1. Sc5GeSe5 in C2/m: r2SCAN Sc 3d contribution to N(EF) in states per eV per Sc atom 0.43, Ge 4s contribution to N(EF) in states per eV per Ge atom 0.001, Ge 4p contribution to N(EF) in states per eV per Ge atom 0.070, Se 4p contribution to N(EF) in states per eV per Se atom 0.034
2. BaRu on amorphous ZrO2: r2SCAN (remark: a learned potential made the glass; this method failed a lab check: effective work function on HfO₂) effective work function 3.54 eV
3. Ni₂Te₃O₈ in C2/c: r2SCAN incompressibility 58 GPa
4. SrGa₂ in Imma: r2SCAN magnitude of CQ(Ga) 5.22 MHz, highest pure quadrupole resonance frequency of gallium 2.63 MHz
5. TaSe₂ in R3̄m, -0.8% biaxial strain in the (0001) plane: LDA DOS near EF (about ±0.2 eV) 0.546 states/eV per atom, average Fermi velocity 4.930 10⁵ m/s
6. SrN in C2/m, C_N (6-fold site), 1 in 16: HSE06 DOS near EF (about ±0.4 eV) 0.420 states/eV per atom
7. Mg₂Au₃Sn in P4/mmm: r2SCAN D(EF) 0.24 per eV per atom
8. Al₃P₂Sb in I4̄m2, on the lattice of Al3P2As: LDA (remark: without LO-TO splitting) highest optical phonon frequency at Γ 462 1/cm
9. beta-AgI in P63mc: r²SCAN+rVV10 elastic stiffness C11 37.1 GPa, elastic stiffness C12 30.0 GPa, elastic stiffness C13 28.0 GPa, elastic stiffness C33 42.8 GPa, elastic stiffness C44 3.4 GPa [experiment: C11 = 29.3 GPa (wurtzite, 298 K), C12 = 21.3 GPa (β, single crystal, 298 K, constant electric field), C13 = 19.6 GPa (wurtzite, 298 K), C33 = 35.4 GPa (β, single crystal, 298 K, constant electric field), C44 = 3.73 GPa (β, single crystal, 298 K, constant electric field)]
10. MgGaF5 in C2221, S on F's site, site 4a at 0.66 0 0: r²SCAN with HSE06 band edges (remark: further charges may be stable) 0–0 transition energy for hole capture starting from charge state -1 5.30 eV, reorganisation energy λ for hole capture by a centre of charge -1 1.57 eV, mean phonon energy Eph for capture of a hole by the -1 charge state 51 meV, lower bound on the HR factor for hole capture at charge -1 30.5, classical barrier for nonradiative hole capture in charge state -1 2.21 eV, vertical emission energy for radiative hole capture by the -1 state 3.73 eV
11. Zr₁₀IrSb₅ in I422: r2SCAN density of states at the Fermi energy including spin-orbit interaction 0.70 per eV per atom
12. rosiaite-type CaSb₂O₆: AFQMC on cohesion (against r²SCAN) change in cohesive energy on going from DFT to auxiliary-field QMC -0.06 eV/atom